Crystal; Space group; Method; Result
Rb3Rh2O4; Cmcm; DFT (r2SCAN); "volume of the unit cell 676.1 Å³; number of atoms in the cell 36; volume per atom 18.78 Å³"
ScGaHfO5; Cc, no. 9; DFT (r2SCAN); "volume of the conventional unit cell (Z = 4) 361.3 Å³; volume per atom 11.29 Å³"
NbIrIn; P-62m, no. 189; PET-OMat-S (machine-learned potential); "conventional cell volume 158.2 Å³; number of formula units Z 3; volume per atom 17.57 Å³"
HgNi2F6; P-31m, no. 162; r2SCAN+U; unit cell volume (Z = 1) 116.3 Å³